PBEsol+DMFT run on (110) Zr2VN2 surface [C2/m, #12], 8.2 Å thick finished: Sommerfeld parameter γ = 9.615 mJ/(mol K²)
r2SCAN meta-GGA run on WCo3Ni4 [I4/mmm, #139] finished: distance to the convex hull = 90 meV per atom, cohesive energy = 5.05 eV/atom, DOS at E_F = 0.71 per eV per atom, γ_band = 13.44 mJ/(mol K²), ρ_calc = 11.05 g/cm³, spin-orbit-corrected formation energy per atom = 0.047 eV/atom
r2SCAN meta-GGA run on PtAg3 [P4/mmm] finished: distance to the convex hull = 34 meV per atom, cohesive energy = 3.58 eV/atom, DOS at E_F = 0.33 per eV per atom, γ_band = 3.12 mJ/(mol K²), ρ_calc = 12.95 g/cm³, spin-orbit-corrected formation energy per atom = 0.003 eV/atom
r2SCAN+rVV10 run on BaCu2Te2 [Pnma] finished: Cv (T = 50 K) = 65.5 J/(mol K), Cv (T = 100 K) = 102.5 J/(mol K), Cv (T = 200 K) = 118.5 J/(mol K), Cv (T = 298 K) = 122.0 J/(mol K), Cv (T = 600 K) = 124.0 J/(mol K), Cv (T = 1000 K) = 124.5 J/(mol K)